Crystal  Space group  Theory  Remark  Result
NaSi  C2/c  r²SCAN  -  cell volume V 757.8 Å³; number of formula units Z 16
Rb$_2$Be$_2$O$_3$  Cmce  r2SCAN+rVV10  -  unit-cell volume 419.4 Å³; number of formula units Z 4
Ca$_3$Fe$_2$TiO$_8$  P2$_1$  r2SCAN+U  -  unit cell volume 336.8 Å³; number of formula units Z 2
Sc2Zr2CoNiZn2  I4mm  HISS  -  volume of the unit cell (16 atoms) 274.0 Å³
Rh2Si  Pnma  r²SCAN  -  unit cell volume 157.6 Å³; number of atoms in the cell 12; volume per atom 13.13 Å³
Ca$_2$Rh$_5$B$_2$Sb  P4/mbm  r²SCAN  -  unit cell volume 291.6 Å³; number of atoms in the cell 20
PtSc$_2$ZrO$_6$  C2/m  r²SCAN  -  cell volume (20 atoms) 242.4 Å³; volume per atom 12.12 Å³
ZrTeS$_4$  P2/m  r2SCAN+rVV10  -  volume of the conventional unit cell 143.0 Å³; number of formula units Z 1; volume per atom 23.83 Å³
ScO (scandium(II) oxide)  P6$_3$/mmc  r²SCAN  -  unit cell volume 44.23 Å³; number of formula units Z 2
Mn3ZnB4  Pmmm, No. 47  GGA-PBEsol  -  cell volume (Z = 1) 66.80 Å³
TaVNi$_2$Al$_2$  P-4m2  GGA-PBEsol  -  cell volume V (Z = 1) 89.50 Å³
In$_6$PN$_2$Sb$_3$  Cm  HSE  -  unit cell volume 631.2 Å³; number of atoms in the cell 24; volume per atom 26.30 Å³
KSrP  F-43m  rSCAN  -  conventional cell volume (Z = 4) 405.2 Å³
KLuSnO4  Pnma  r2SCAN+rVV10  -  unit cell volume 380.8 Å³; number of atoms in the cell 28
CsCl  F-43m  GGA-PBEsol  -  unit cell volume (8 atoms) 447.7 Å³
ScSbO4  Cmmm  r2SCAN+rVV10  -  unit cell volume (Z = 2) 141.6 Å³; volume per atom 11.80 Å³
Hg$_3$As$_2$Br$_2$  P-1  rVV10  -  unit cell volume 216.7 Å³; number of atoms in the cell 7; volume per atom 30.95 Å³
Pb$_3$SiGe$_4$  P-43m  PET-OMat-S (machine-learned potential)  -  unit cell volume 242.0 Å³; number of formula units Z 1
Rb$_2$Tl$_4$TaNbSe$_8$  P-42m  DFT-LDA  -  volume of the unit cell 470.4 Å³; number of formula units Z 1
MnCO3  P2/c  HSE  not the ground state  cell volume V 107.9 Å³; number of formula units Z 2
CaRhN  P4/mmm  PET-MAD-S 1.6 (machine-learned potential)  -  conventional cell volume (3 atoms) 48.15 Å³
InBAl$_2$N$_4$  Pm  GGA-PBEsol  -  cell volume 83.35 Å³; number of formula units Z 1
SmPdAu2  I4/mmm  r²SCAN  -  unit cell volume 155.5 Å³; number of formula units Z 2
HfTe2  P-3m1  vdW-DF-cx  -  cell volume V 86.88 Å³; number of atoms in the cell 3
Sc$_6$CoSe$_2$  P-62m  r²SCAN  -  volume of the conventional unit cell (Z = 1) 176.5 Å³
wurtzite beryllium monoxide  P6$_3$mc  r²SCAN  -  unit-cell volume (4 atoms) 27.39 Å³; volume per atom 6.849 Å³
Cs2OsO2Br4  C2/m  SevenNet-l3i5+D3(BJ) (machine-learned potential)  -  volume of the unit cell (18 atoms) 564.1 Å³
Sr$_3$Lu$_4$O$_9$  R32  r²SCAN  -  cell volume (hexagonal axes) 734.9 Å³; number of formula units Z 3
alpha-quartz silicon(IV) oxide  P3$_1$21  non-SCC DFTB (tight binding)  -  unit-cell volume 110.6 Å³; number of formula units Z 3
Ta2MoB4  Immm  r²SCAN  -  unit cell volume 141.7 Å³; number of formula units Z 2; volume per atom 10.12 Å³
Sn3Si  Fmm2  r²SCAN  -  volume of the unit cell 525.6 Å³; number of formula units Z 4; volume per atom 32.85 Å³
CoAg$_7$  Fm-3m  EAM (force field)  not the ground state  volume of the unit cell 523.3 Å³; number of formula units Z 4